First-principles data

At the G0W0@r2SCAN level, WTeSe (P-3m1) shows an electron Fermi-surface complexity factor from one-shot GW of 5.9, a me* (G0W0, lightest direction) of 0.51 m_e, a me* (G0W0, heaviest direction) of 0.60 m_e, an assured G₀W₀ conduction-band complexity factor of 5.9 and an assured conduction-band density of states effective mass in the G0W0 approximation of 1.75 m_e.